Simulation summary

CoCu3Pt4 (space group P4/mmm), using the CoCu3Al4 cell parameters by r2SCAN -> net moment 0.38 μB/atom